Q: What does r2SCAN meta-GGA give for Ba2PdScO6 in Fm-3m (remark: metallic, and in good metals electrons carry most of the heat)?
A: The bulk over shear modulus is 1.71, the longitudinal sound speed is 6.46 km/s, the transverse sound speed is 3.70 km/s, the mean sound speed is 4.11 km/s, the Debye temperature is 514 K and the minimum lattice thermal conductivity is 1.4 W/(m K).

Q: What does r2SCAN+rVV10 give for GdTeI in Pmmn?
A: The band centre from the valence band top (filled shells, Te 5p) is -1.56 eV, the electrons per atom (filled shells, I 5p) is 5.3 and the band centre from the valence band top (filled shells, I 5p) is -2.04 eV.

Q: What does PET-OMat-S (machine-learned potential) give for Ga4NAs2Sb in R3m?
A: The bulk modulus is 59 GPa.

Q: What does DFT (PBEsol) give for Ag4Al in R-3m (on the lattice of Ag4Sn)?
A: The theoretical band gap is 0.00 eV.

Q: What does DFT (PBEsol) give for SrMnAs in P4/nmm (at 4.5 GPa)?
A: The elastic constant C13 is 40.74 GPa, the elastic constant C33 is 27.50 GPa, the elastic constant C44 is 38.40 GPa, the largest spin moment on one atom is 1.886 μB, the Poisson's ratio (Hill average) is 0.231 and the longitudinal speed of sound in a polycrystal is 3.796 km/s.

Q: What does r2SCAN meta-GGA give for Sc2CrCo3 in P6_3/mmc?
A: The site moments (Co) is 1.54 μB.

Q: What does r2SCAN shifted to the HSE06 gap give for PuNbO6 in R-3?
A: The theoretical onset above band gap is 0.16 eV, the onset of direct absorption at 10 per μm is 2.64 eV, the direct absorption at 589 nm is 0.00 per μm and the efficiency of an ideal solar cell 0.5 μm thick by direct absorption is 12.7 %.

Task: estimate the r2SCAN + SOC result for hole-type charge carriers in Tl2CS3 (thallium(I) trithiocarbonate) in C2/c.
Answer: highest power factor over relaxation time (300 K) 24 ×10¹⁰ W/(m K² s), highest power factor over relaxation time (600 K) 42 ×10¹⁰ W/(m K² s) and highest power factor over relaxation time (900 K) 50 ×10¹⁰ W/(m K² s)

Task: estimate the r2SCAN meta-GGA result for SrAu9Al3 in C2/m.
Answer: states at Fermi level with spin-orbit coupling 0.30 per eV per atom

Task: estimate the r2SCAN meta-GGA result for BaMn2Al9 in P6/mmm.
Answer: reflectance (450 nm) 52 %, reflectance (550 nm) 54 %, reflectance (633 nm) 56 % and reflectance (650 nm) 56 %

Q: What does SevenNet-l3i5 (machine-learned potential) give for L10 manganese aluminum (-2.4% biaxial strain in the (110) plane)?
A: The volume is 12.9 Å³/atom.

Task: estimate the r2SCAN meta-GGA result for La6Rh3P in P2_1/m.
Answer: electrons per atom (filled shells, La 5d) 2.0, band centre from the Fermi level (filled shells, La 5d) -2.08 eV, electrons per atom (filled shells, La 4f) 0.2, band centre from the Fermi level (filled shells, La 4f) -2.14 eV, electrons per atom (filled shells, Rh 4d) 8.3 and band centre from the Fermi level (filled shells, Rh 4d) -2.70 eV

Task: estimate the r2SCAN meta-GGA result for PtCuZn2 in Pmmn.
Answer: volume 13.4 Å³/atom

Task: estimate the DFT (PBEsol) result for Co2PtGa3 in P4/mmm.
Answer: volume 12.5 Å³/atom

Q: What does r2SCAN+rVV10 give for SrLaPd in Cmcm?
A: The bulk modulus is 30 GPa.

Q: What does r2SCAN+rVV10 give for Hg3GeO4 in P1?
A: The theoretical band gap is 2.13 eV.

Q: What does r2SCAN meta-GGA give for BaMg2AgGa in I4mm?
A: The colour CIELAB (L*) is 84, the colour CIELAB (a*) is -3, the colour CIELAB (b*) is 1 and the colour CIELAB (C*) is 3.

Q: What does r2SCAN meta-GGA give for KVO2(SO4) in P2_12_12_1 (remark: signs depend on the cell's orientation)?
A: The ions' part of the Pockels coefficient (r63) is -0.86 pm/V, the ions' part of the Pockels coefficient (r41) is -0.65 pm/V and the ions' part of the Pockels coefficient (r52) is -0.45 pm/V.

Task: estimate the r2SCAN meta-GGA result for RbReO4 (rubidium perrhenate) in I4_1/a.
Answer: static dielectric constant 4.8

Q: What does r2SCAN+rVV10 give for Cs2SrThSe4 in P2/m?
A: The nearest neighbours (Th–Se) is 2.89 Å, the nearest neighbours (Sr–Se) is 3.10 Å and the nearest neighbours (Cs–Se) is 3.54 Å.

Q: What does r2SCAN meta-GGA give for La3Pd5 in Cmcm?
A: The interband ε2 (0.5 eV) is 61, the interband ε2 (0.75 eV) is 48, the interband ε2 (1 eV) is 30, the interband ε2 (1.25 eV) is 23, the interband ε2 (1.5 eV) is 17 and the interband ε2 (2 eV) is 16.

Q: What does r2SCANh give for Zn3Be8GaTe12 in P1?
A: The volume is 24.7 Å³/atom.

Q: What does r2SCAN meta-GGA give for Y3Cu2Zn7 in R-3m?
A: The permittivity at 633 nm (ε1) is -10 and the permittivity at 633 nm (ε2) is 8.9.

Task: estimate the r2SCAN meta-GGA result for TiNbO4 in P2_12_12.
Answer: volume 11.0 Å³/atom

Task: estimate the r2SCAN meta-GGA result for Y2Pt3Ge in R-3m.
Answer: formation energy -1.12 eV/atom

Q: What does G0W0 from r2SCAN give for In2V2O7 in C2/m (start: r²SCAN)?
A: The splitting of the conduction edge between the spins by G0W0 from r2SCAN is 0.43 eV and the splitting of the valence edge between the spins by G0W0 from r2SCAN is 3.25 eV.

Q: What does r2SCAN meta-GGA give for YIr4B4 in P4_2/n?
A: The states at the Fermi level per eV per atom of its element (Y 4d) is 0.27, the states at the Fermi level per eV per atom of its element (Ir 5d) is 0.34 and the states at the Fermi level per eV per atom of its element (B 2p) is 0.090.

Q: What does MS1 give for Ba2GaO3Br in P4/nmm?
A: The theoretical smallest direct gap is 2.317 eV.

Task: estimate the r2SCAN meta-GGA result for Sr2AgZn3Ge4 in P-4m2.
Answer: resistivity times mean free path along worst axis 32.0 ×10⁻¹⁶ Ω m²

Q: What does r2SCAN+U and HSE06 give for AuVS2 in P6_3/mmc?
A: The strongest infrared line is 347 cm-1, the strongest infrared line's intensity is 154 km/mol, the total infrared intensity is 342 km/mol and the highest polar longitudinal frequency is 457 cm-1.

Q: What does r2SCAN meta-GGA give for In2ScAl2N5 in R3m?
A: The lowest optical phonon at the zone centre (negative if imaginary) is 58.25 cm⁻¹, the mean electronic relative permittivity is 5.760 and the long-wavelength refractive index (mean over directions) is 2.400.

Task: estimate the r2SCAN meta-GGA result for RbZn2(HPO4)(PO4) in P-1.
Answer: electron mass (at 9° from b) 0.49 m_e, electron mass (at 9° from a) 0.54 m_e and electron mass (at 7° from the normal to the ab plane) 0.57 m_e